r²SCAN gives SrGa3 in P63/mmc, no. 194 a ΔH_f of -0.4 eV atom⁻¹.
PET-OMat-S (machine-learned potential) predicts that Cu2ScAlCl8 in C2, no. 5 has a ΔH_f of -1.5 eV atom⁻¹.
r2SCAN+rVV10 gives CsZnSnCl5 in C2/c, no. 15 a ΔH_f of -1.6 eV atom⁻¹.
GGA-PBEsol gives Ba2LuBiAu2Te6 in C2/m, no. 12 a ΔH_f of -0.9 eV atom⁻¹.